AgCo7 [P-6m2, no. 187] by PBEsol+DMFT => largest long-lived d-shell local moment in the paramagnetic state 0.928 μ_B, largest instantaneous d-electron local moment 1.645 μ_B, quasiparticle mass enhancement 2.612